At the r2SCAN level, Cu2SnSe2S (space group #36) shows a mean phonon frequency of 152 cm-1, a Debye temperature of the mean phonon frequency of 292 K, a widest phonon gap of 25 cm-1, a zero point energy of 28.3 meV/atom and an isochoric specific heat at 298 K of 0.325 J/(g K). At the HSE06 level, substitutional aluminum on the tin site in ordered Si0.5Sn0.5 (space group #53) (1/16 substitution) shows a density of states within about 0.4 eV of the Fermi level of 0.070 states/eV per atom.